Computed values

crystal; symmetry; method; result
tetragonal Fe₂CuO₂F₄; P4₂/mnm; r2SCAN+rVV10; net moment per formula unit 0.00 μB
rhombohedral ZnCdTeS; R3m; HSE06+D3; total magnetic moment 0.00 μB per formula unit
zinc-blende ZnSe; -; r2SCAN+rVV10; total magnetic moment per formula unit 0.00 μB
triclinic HfB₂O₅; P1; DFT (r2SCAN); magnetic moment 0.00 μB per formula unit